DFT results

BaMn(CO3)F2 (No. 176); r2SCAN+U; density-of-states mass of conduction electrons: 5.0 m₀; effective density of states for electrons at T = 300 K: 2.8e+20 per cm³; gap to the next-higher conduction band in the same spin channel: 0.01 eV; effective hole mass: 44 m₀; m*_DOS,h: 21 m₀; 300 K effective density of valence-band states N_V: 2.4e+21 per cm³
Zr5Ti7O24 (No. 7); r²SCAN; density-of-states mass of conduction electrons: 8.8 m₀; effective density of states for electrons at T = 300 K: 6.5e+20 per cm³; ΔE to next CB: 0.00 eV; effective hole mass: 6.4 m₀; m*_DOS,h: 7.5 m₀; 300 K effective density of valence-band states N_V: 5.2e+20 per cm³
Li2Cr2O7·2H2O (No. 15); r²SCAN; density-of-states mass of conduction electrons: 5.0 m₀; effective density of states for electrons at T = 300 K: 2.8e+20 per cm³; ΔE to next CB: 0.00 eV; effective hole mass: 9.2 m₀; m*_DOS,h: 7.1 m₀; 300 K effective density of valence-band states N_V: 4.8e+20 per cm³
CaMg5P4 (No. 164); r²SCAN; density-of-states mass of conduction electrons: 2.2 m₀; effective density of states for electrons at T = 300 K: 8.3e+19 per cm³; ΔE to next CB: 0.38 eV; effective hole mass: 0.45 m₀; m*_DOS,h: 0.66 m₀; 300 K effective density of valence-band states N_V: 1.3e+19 per cm³
C20H15OPS2 (No. 2); r2SCAN+rVV10; density-of-states mass of conduction electrons: 3.4 m₀; effective density of states for electrons at T = 300 K: 1.6e+20 per cm³; ΔE to next CB: 0.28 eV; effective hole mass: 6.1 m₀; m*_DOS,h: 8.0 m₀; 300 K effective density of valence-band states N_V: 5.7e+20 per cm³
C22H28Ag2N4O10S2 (P-1); r2SCAN+rVV10; density-of-states mass of conduction electrons: 3.1 m₀; effective density of states for electrons at T = 300 K: 1.4e+20 per cm³; ΔE to next CB: 0.18 eV; effective hole mass: 29 m₀; m*_DOS,h: 13 m₀; 300 K effective density of valence-band states N_V: 1.1e+21 per cm³
YIn3Se4 (No. 166); r2SCAN+rVV10; density-of-states mass of conduction electrons: 2.3 m₀; effective density of states for electrons at T = 300 K: 8.7e+19 per cm³; ΔE to next CB: 1.12 eV; effective hole mass: 0.22 m₀; m*_DOS,h: 0.40 m₀; 300 K effective density of valence-band states N_V: 6.2e+18 per cm³
Ba2Bi2Si4O13 (C2/c); r²SCAN; density-of-states mass of conduction electrons: 3.5 m₀; effective density of states for electrons at T = 300 K: 1.7e+20 per cm³; ΔE to next CB: 0.00 eV; effective hole mass: 4.3 m₀; m*_DOS,h: 8.6 m₀; 300 K effective density of valence-band states N_V: 6.4e+20 per cm³